crystal & symmetry & case & functional & remark & magnetic moment [Bohr magnetons per atom] & experiment \\
\hline
ordered CaFeAs1.5P0.5 & Pm, #6 & - & DFT (r2SCAN) & - & 0.00 & - \\
ZrFeB4 & Cmmm, #65 & - & DFT (r2SCAN) & - & 0.00 & - \\
Au2NpBr6 & C2/c, #15 & - & r2SCAN+rVV10 & - & 0.33 & - \\
Mn23GeF48 & P1, #1 & - & r2SCAN+U & - & 0.07 & - \\
Bi2Mg9Te6 & P-4m2, #115 & - & r2SCAN+rVV10 & - & 0.00 & - \\
V6CrSi & Amm2 & - & DFT (r2SCAN) & - & 0.00 & - \\
AcBeNpN3 & P2_1/m, #11 & - & DFT (r2SCAN) & - & 0.00 & - \\
Mg4ReRu3B16 & Pm & - & r2SCAN+rVV10 & - & 0.00 & - \\
NpIn3 & Pm-3m, #221 & - & DFT (PBEsol) & - & 0.00 & - \\
ordered BeGe0.5Si0.5P2 & I-4, #82 & - & hybrid DFT (HSE06) & - & 0.00 & - \\
Fe5NiIr6 & Cmmm, #65 & - & DFT (r2SCAN) & - & 0.00 & - \\
Hf3Mn2Fe & P4/mmm, #123 & - & DFT (r2SCAN) & - & 0.00 & - \\
BiMoO4 & I-4m2, #119 & - & r2SCAN+rVV10 & the magnetic order is undecided & 0.00 & - \\
cubic Mn3B7O13Br boracite & - & 120° spin structure & hybrid DFT (HSE06) & - & 0.00 & - \\
Mo19S32 & R3m & - & r2SCAN+rVV10 & the magnetic order is undecided & 0.00 & - \\
Cs2KPuBr6 & Fm-3m, #225 & - & r2SCAN+U & - & 0.50 & - \\
NiSbF & Pmn2_1, #31 & - & DFT (r2SCAN) & - & 0.00 & - \\
EuCdGeSe4 & Ama2, #40 & - & DFT (PBEsol) & in its own antiferromagnetic order & 0.00 & - \\
PtAuTe4 & C2/m, #12 & - & r2SCAN+rVV10 & - & 0.00 & - \\
barium manganese tungstate (Ba2MnWO6) & Fm-3m, #225 & at 10 GPa & r2SCAN-L & - & 0.50 & - \\
SrCoNiP2(100) slab & I-4m2, #119 & slab thickness = 3.8 Å & DFT (PBEsol) & - & 0.00 & - \\
ZnInPS & R3m, #160 & - & DFT (r2SCAN) & - & 0.00 & - \\
Mn2PdCl8 & C2/m, #12 & - & r2SCAN+U+rVV10 & - & 0.00 & - \\
VPtPd6 & P4/mmm, #123 & - & DFT (r2SCAN) & - & 0.00 & - \\
barium hydride nitride (Ba2NH) & R-3m, #166 & - & r2SCANh & - & 0.00 & - \\
Y11Ge10 & I4/mmm, #139 & - & DFT (r2SCAN) & - & 0.00 & - \\
ordered In0.4Al0.6Sb & C2, #5 & - & r2SCAN+rVV10 & - & 0.00 & - \\
PdIrO4 & I4_1md, #109 & - & DFT (r2SCAN) & - & 0.00 & - \\
Ra2CuAmO6 & I4/mmm & - & DFT (r2SCAN) & - & 0.00 & - \\
cubic iron monogermanide & - & - & hybrid DFT (HSE06) & in its own antiferromagnetic order & 0.00 & saturation moment per atom = 0.5 μB (B20, bulk, field-saturated helimagnet) \\
CoNiFe6 & Cmmm, #65 & strained +2.25% in shear between [010] and [100] & r2SCAN+rVV10 & - & 2.34 & - \\
ScNi2Pd & P4/mmm, #123 & - & DFT (r2SCAN) & - & 0.14 & - \\